crystal; space group; method; result
tetragonal Mg-Hf-Cu-In compound MgHfCuIn; P4mm; r²SCAN; "Bader volume averaged over Mg sites 6.6 Å3; Bader volume averaged over Hf sites 16.9 Å3; Bader volume averaged over Cu sites 22.7 Å3; Bader volume averaged over In sites 29.1 Å3"
monoclinic europium aluminum titanium oxide (Eu2AlTiO6); P21/c; r²SCAN; "Bader volume averaged over Eu sites 15.2 Å3; Bader volume averaged over Al sites 3.1 Å3; Bader volume averaged over Ti sites 6.6 Å3; Bader volume averaged over O sites 11.8 Å3"